DFT results

Formula  Space group  Theory  Result
Ra2PmSbO6  Fm-3m  r²SCAN  NN Sb–O separation 2.00 Å; NN Pm–O separation 2.32 Å; NN Ra–O separation 3.06 Å
lead titanium oxide PbTiO3  R-3  r2SCAN+rVV10  single-axis rms displacement u_rms (Pb, 298 K) 0.103 Å; single-axis rms displacement u_rms (Ti, 298 K) 0.103 Å; single-axis rms displacement u_rms (O, 298 K) 0.109 Å
cobalt rhodium bromide Co2RhBr8  C2/m  HSE  largest sphere-integrated Co moment magnitude 2.62 μB; largest sphere-integrated Br moment magnitude 0.17 μB
Cs2Pb2TeSe2  C2/m  r2SCAN+rVV10  splitting of the top two valence bands 0.50 eV